Calculated properties

At the r²SCAN+rVV10 level, a (101) slab of MnBi₂Cs₂S₅ [Pnma] (top layer S, then Mn) shows a surface relaxation Δz of the outer S atoms (relative to the slab center, outward positive) of 0.02 Å.
At the r²SCAN+U level, a (001) slab of CoTm₂BaO₅ [Pnma] (top layer Co, then 2 O) shows a surface relaxation Δz of the outer Co atoms (relative to the slab center, outward positive) of 0.01 Å.
At the r²SCAN level, a (112̄0) slab of InZrSc [P6₃/mmc] (top layer InZrSc, then InZrSc) shows a surface relaxation Δz of the outer Sc atoms (relative to the slab center, outward positive) of 0.10 Å, a surface relaxation Δz of the outer Zr atoms (relative to the slab center, outward positive) of -0.23 Å and a surface relaxation Δz of the outer In atoms (relative to the slab center, outward positive) of 0.04 Å.
At the r²SCAN level, a (110) slab of Hg₄Pt [Im3̄m] (top layer a half-occupied layer of Hg, then PtHg₂) shows a surface relaxation Δz of the outer Hg atoms (relative to the slab center, outward positive) of 0.42 Å.
According to r²SCAN, a (010) slab of Al₃VTi₂ [Cmmm] (top layer TiAl, then VAl) has a surface relaxation Δz of the outer Ti atoms (relative to the slab center, outward positive) of -0.04 Å and a surface relaxation Δz of the outer Al atoms (relative to the slab center, outward positive) of -0.04 Å.
According to r²SCAN, the (110) surface of CaWO4 [I41/amd] (ending in 2 O over CaW) has a surface relaxation Δz of the outer O atoms (relative to the slab center, outward positive) of 0.02 Å.
According to r²SCAN, the (0001) surface of rhombohedral B4C [R-3m] (ending in half a plane of C over 3 B) has a surface relaxation Δz of the outer C atoms (relative to the slab center, outward positive) of -0.33 Å.
At the r²SCAN+U level, a (111̄) slab of WSi₂O₆ [C2/c] (top layer O, then Si) shows a surface relaxation Δz of the outer O atoms (relative to the slab center, outward positive) of -0.20 Å.
At the r²SCAN level, a (111̄) slab of monoclinic neodymium niobate (top layer O, then Nd) shows a surface relaxation Δz of the outer O atoms (relative to the slab center, outward positive) of 0.09 Å.
According to r²SCAN, a (110) slab of kappa-aluminum fluoride (top layer 2 F (out of 3 F), then F (out of 3 F) and Al₂F₂) has a surface relaxation Δz of the outer F atoms (relative to the slab center, outward positive) of 0.05 Å.
According to r²SCAN, a (001) slab of sodium sulfate-V (top layer 2 O, then Na₂S) has a surface relaxation Δz of the outer O atoms (relative to the slab center, outward positive) of 0.01 Å.
According to r²SCAN+rVV10, a (100) slab of Rb₂Se₅ [P2₁2₁2₁] (top layer a half-occupied layer of Se, then Rb) has a surface relaxation Δz of the outer Se atoms (relative to the slab center, outward positive) of -0.05 Å.
According to r²SCAN+U, a (100) slab of NiY₂BaO₅ [Immm] (top layer NiY2BaO5, then NiY2BaO5) has a surface relaxation Δz of the outer Y atoms (relative to the slab center, outward positive) of -0.17 Å, a surface relaxation Δz of the outer Ni atoms (relative to the slab center, outward positive) of 0.01 Å and a surface relaxation Δz of the outer Ba atoms (relative to the slab center, outward positive) of -0.32 Å.
At the r²SCAN level, a (001) slab of SnMgNd [I4/mmm] (top layer Nd, then Sn) shows a surface relaxation Δz of the outer Nd atoms (relative to the slab center, outward positive) of -0.09 Å.
According to r²SCAN, a (101) slab of Pd₂BaSbP [I4/mmm] (top layer a half-occupied layer of Pd, then Ba) has a surface relaxation Δz of the outer Pd atoms (relative to the slab center, outward positive) of -0.26 Å.
According to r²SCAN, the (100) surface of CaO2 [Pna21] (ending in O over Ca) has a surface relaxation Δz of the outer O atoms (relative to the slab center, outward positive) of -0.38 Å.
According to r²SCAN, a (100) slab of MnZrGe [Pnma] (top layer Zr, then Mn) has a surface relaxation Δz of the outer Zr atoms (relative to the slab center, outward positive) of -0.27 Å.
According to r²SCAN, a (103) slab of C11b PdZr₂ (top layer PdZr2, then PdZr2) has a surface relaxation Δz of the outer Zr atoms (relative to the slab center, outward positive) of 0.04 Å and a surface relaxation Δz of the outer Pd atoms (relative to the slab center, outward positive) of -0.30 Å.
According to r²SCAN+rVV10, a (0001) slab of magnesium thioaluminate [R3̄m] (top layer S, then Al) has a surface relaxation Δz of the outer S atoms (relative to the slab center, outward positive) of 0.01 Å.
According to r²SCAN, a (010) slab of SnLa₂S₅ [Pbam] (top layer S, then La) has a surface relaxation Δz of the outer S atoms (relative to the slab center, outward positive) of 0.09 Å.
According to r²SCAN, the (010) surface of ZrSb [Cmcm] (ending in Sb over 2 Sb) has a surface relaxation Δz of the outer Sb atoms (relative to the slab center, outward positive) of 0.04 Å.
According to r²SCAN, the (10-1) surface of YSnF7 [P21/c] (ending in YF2 over 3 F) has a surface relaxation Δz of the outer F atoms (relative to the slab center, outward positive) of 0.08 Å and a surface relaxation Δz of the outer Y atoms (relative to the slab center, outward positive) of -0.48 Å.
According to r²SCAN+rVV10, a (221) slab of Sn₂In₂S₃ [C2/c] (top layer S, then S and In₄Sn₄S₂) has a surface relaxation Δz of the outer S atoms (relative to the slab center, outward positive) of -0.11 Å.
At the r²SCAN+U level, a (001) slab of NiCaP₂O₇ [P1̄] (top layer a half-occupied layer of O, then a half-occupied layer of O and Ca) shows a surface relaxation Δz of the outer O atoms (relative to the slab center, outward positive) of -0.31 Å.